First-principles data

r2SCAN gives RhRuO₄ (I4₁md, no. 109) a reflectivity at 450 nm of 27 %, a reflectivity at 550 nm of 29 %, a reflectivity at 633 nm of 37 % and a reflectivity at 650 nm of 38 %.
r²SCAN+rVV10 gives C₁₂H₅Cl₂N₅O₇ (P1̄, no. 2) a volume of 11.1 Å³/atom.
LDA (VWN) gives CaSnS₂ (P4/nmm, no. 129) (Pmn2₁ symmetry before optimization) a calculated VBM–CBM gap of 0.45 eV.
r²SCAN+rVV10 predicts that La₂AsSe (I4₁/amd, no. 141) has a calculated VBM–CBM gap of 0.00 eV.
r2SCAN gives SrRh₆SiAs₃(0001) surface (P6̄m2, no. 187) (top layer Rh₃As₃, then SrRh₃Si) a work function of 4.85 eV.
r²SCAN+U+rVV10 gives Rb₂VI₄Cl₂ (C2/m, no. 12) a Curie–Weiss θ of -2.4 K.
HSE06 predicts that Au12In3Al (P4/mmm) has a calculated VBM–CBM gap of 0.00 eV.
PET-OMat-S (machine-learned potential) predicts that Ga₅BP₄Sb₂ (Pmm2, no. 25) has a Debye characteristic temperature from elastic data of 336.6 K.